## HfCrSi (Pnma)
r2SCAN results
per cent change in a-axis length for a unit-cell volume change of 1 per cent: 0.25
per cent change in b-axis length for a unit-cell volume change of 1 per cent: 0.48
percentage lattice strain Δc/c at 1% volume dilatation: 0.27

## Gd2NiO4 (I4/mmm)
r2SCAN+U results
per cent change in a-axis length for a unit-cell volume change of 1 per cent: 0.37
percentage lattice strain Δc/c at 1% volume dilatation: 0.25

## D8₈ Mn<sub>5</sub>Si<sub>3</sub>
r2SCAN results
per cent change in a-axis length for a unit-cell volume change of 1 per cent: 0.32
percentage lattice strain Δc/c at 1% volume dilatation: 0.36

## Hf3GeO8 (I-42m)
r2SCAN results
per cent change in a-axis length for a unit-cell volume change of 1 per cent: 0.27
percentage lattice strain Δc/c at 1% volume dilatation: 0.45

## SrAlSi (P-6m2)
r2SCAN results
per cent change in a-axis length for a unit-cell volume change of 1 per cent: 0.22
percentage lattice strain Δc/c at 1% volume dilatation: 0.56

## CaAl<sub>2</sub>Te<sub>4</sub> (P4/nbm)
r2SCAN+rVV10 results
per cent change in a-axis length for a unit-cell volume change of 1 per cent: 0.40
percentage lattice strain Δc/c at 1% volume dilatation: 0.20

## CaPdSi (P2<sub>1</sub>/c)
r2SCAN results
per cent change in a-axis length for a unit-cell volume change of 1 per cent: 0.41
per cent change in b-axis length for a unit-cell volume change of 1 per cent: 0.51
percentage lattice strain Δc/c at 1% volume dilatation: 0.17